MgS (Pmmn), substitutional Au on the Mg site (AuMg) (site 2 of 2), 1 in every 24 substituted | PBEsol | substitution energy E_sub 3.95 eV
tetragonal SnO(001) on a Ruddlesden-Popper Ca3Ti2O7(100) substrate | r²SCAN+rVV10 with HSE06 band edges | ΔEv (SnO relative to Ca3Ti2O7) 1.00 eV | ΔEc (SnO relative to Ca3Ti2O7) -2.79 eV
Ba2GeO4(001) surface (P21/c), terminated by Ba over O, from the bulk band edges | r2SCAN | valence band maximum below the vacuum level 4.43 eV
Mg4SSeTe2 (Cm) | PBEsol | minimum optical phonon frequency ω_min at the Γ point (imaginary modes negative) 44.05 cm-1 | average ε∞ 5.181 | orientationally averaged refractive index in the long-wavelength limit 2.276
NaNd3GeS7 (P63), for T = 600 K | r2SCAN | wavenumber below which modes carry 50% of the heat in a polycrystal with 100 nm grains 45 cm-1 | wavenumber below which modes carry 90% of the heat in a polycrystal with 100 nm grains 115 cm-1
KH4C2PO6 (P21), positive charge carriers (holes) | HSE06+SOC (remark: The holes are so heavy that they may hop rather than move in bands, which the calculation assumes) | (S²σ/τ)_max at T = 300 K 4.8 ×10¹⁰ W/(m K² s) | (S²σ/τ)_max at T = 600 K 4.2 ×10¹⁰ W/(m K² s) | (S²σ/τ)_max at T = 900 K 3.6 ×10¹⁰ W/(m K² s)
Ba3Fe2Sc2GePO5 (I4mm), double counting: following, bands: r2scan, kelvin: 600 | r²SCAN+DMFT at 600 K | share of the density of states projected onto magnetic ions at the poorer gap edge in dynamical mean-field theory (0 if there is no gap or a wide band sets it) 0.00 %
AlxGa1−xN (x = 0.25)/InxAl1−xN (x = 0.125) heterostructure on a (0001) GaN substrate | HSE06+SOC (remark: this method failed a lab check: barrier for holes) | ΔEv (Al0.25Ga0.75N relative to In0.125Al0.875N) 0.297 eV
ScPSe3S (P-1) | r²SCAN+rVV10 shifted to the HSE06 gap | refractive index n (λ → ∞) 2.63 | electronic contribution to the dielectric constant 6.92 | refractive index at a wavelength of 589 nm 2.90 | long-wavelength Δn 0.274 | refractive-index anisotropy at 589 nm 0.378 | direct-transition absorption onset at α = 1 × 10⁴ cm⁻¹ 2.19 eV
Y2HfRh3 (P-3m1) | r2SCAN | optical reflectivity R at 450 nm 34 % | optical reflectivity R at 550 nm 42 % | optical reflectivity R at 633 nm 49 % | optical reflectivity R at 650 nm 49 %
BaCa(CO3)2 (P21/m), Ca interstitial (Ca_i), growth conditions giving the lowest defect formation energy | r²SCAN with HSE06 band edges (remark: further charges may be stable) | formation energy in the +1 charge state with the Fermi level at the valence band maximum 2.02 eV | formation energy in the 0 charge state with the Fermi level at the valence band maximum 6.11 eV
MnIn2TiO6 (R3) | r²SCAN+U | average QTAIM atomic volume of Mn 10.1 Å^3 | average QTAIM atomic volume of In 11.9 Å^3 | average QTAIM atomic volume of Ti 7.0 Å^3 | average QTAIM atomic volume of O 12.9 Å^3
TcO(SO4) (C2/c) | r2SCAN | conduction-band density-of-states effective mass 6.5 m_0 | Nc at 300 K 4.2e+20 cm⁻³ | energy separation to the next conduction band of the same spin 0.00 eV | ΔE from CBM to opposite-spin CBM 0.61 eV | valence-band hole effective mass 1.7 m_0 | density of states effective mass of holes 3.0 m_0
KTlCdCl6 (P312) | r²SCAN+rVV10 | heat of formation -1.42 eV/atom
IrAs3(310) surface (Im-3), terminated by As over 2 As and 2 As | r2SCAN | electron work function 4.99 eV
BaCdPoO (P63mc) | r²SCAN+rVV10 shifted to the HSE06 gap | theoretical absorption edge offset above Eg 0.03 eV | direct-transition absorption onset at α = 10 × 10⁴ cm⁻¹ 2.47 eV | α_dir(589 nm) 4.8 per μm | limiting efficiency of a 0.5-micrometre-thick solar cell based on the direct absorption spectrum 29.4 %
AgCuZnGeSe4 (I-4), using the AgCuZnSnSe4 cell parameters | r2SCAN | average nearest-neighbor distance 2.483 Å | average distance from the Ge site to its 4 nearest neighbors 2.442 Å
bcc V(100) grown on monoclinic Ag2SiS3(001) | r²SCAN+rVV10 | shortest distance across the interface 2.30 Å | interfacial dipole shift -0.73 eV
Sr2PdO3(001) surface (Immm) | r²SCAN+rVV10 | valence band maximum below the vacuum level 3.01 eV
YZrRhIr (P4mm) | r2SCAN | intraband plasma frequency 5.13 eV | Fermi-surface rms average of vF 5.17 ×10⁵ m/s | interconnect figure of merit ρλ 10.3 ×10⁻¹⁶ Ω m² | minimum plasma frequency 4.81 eV | highest plasma frequency ωp in any direction 5.73 eV | figure of merit ρλ along the optimal transport axis 9.26 ×10⁻¹⁶ Ω m²
TiNiGe (Pnma) | HSE06+SOC | S (undoped, τ ∝ 1/DOS, 300 K) -39 μV K⁻¹ | S (undoped, τ ∝ 1/DOS, 600 K) -38 μV K⁻¹ | S (undoped, τ ∝ 1/DOS, 900 K) -33 μV K⁻¹
BaSr4Zn (P4/mmm), substitutional Al on the Zn site (AlZn), 1 in every 4 substituted | r2SCAN | unit-cell parameter a 4.074 Å | cell parameter along the c axis 17.51 Å | average bond length at the dopant site (8 nearest neighbors) 3.432 Å | atomic volume change ΔΩ/Ω0 0.730 %
cubic SrF2(111) on a c-BN(110) substrate | r²SCAN+rVV10 with HSE06 band edges | ΔEv (SrF2 relative to BN) -3.36 eV | ΔEc (SrF2 relative to BN) -0.0795 eV
ilmenite CdSnO3, substitutional Re on the Cd site (ReCd), 1 in every 8 substituted | r2SCAN (remark: doubtful) | maximum site-projected spin moment 1.718 μ_B